Calculated properties

| formula | symmetry | case | functional | remark | result |
|---|---|---|---|---|---|
| cubic In2O3 | - | C_O–Zr_In center | PBE0 | the host may rearrange around C_O–Zr_In(+5); C_O–Zr_In(+5) may not be converged; C_O–Zr_In(+2) has rearranged away from the named sites | transition level above valence band (+5/+2) 2.34 eV |
| cubic Li3PTe4 | #215 | - | PBEsol | doubtful: two programs disagree under PBEsol | mean lattice thermal conductivity at 300 K 0.789 W/(m K); mean lattice thermal conductivity at 300 K with a single isotope of each element 0.792 W/(m K) |
| CrRh5Zn4 | P4/mmm | - | r2SCAN | - | calculated band gap 0.00 eV |
| rhombohedral NaFeO3 | #148 | - | r2SCAN+U shifted to the HSE06 gap | - | refractive index at 589 nm (across c) 3.26; refractive index at 589 nm (along c) 2.62 |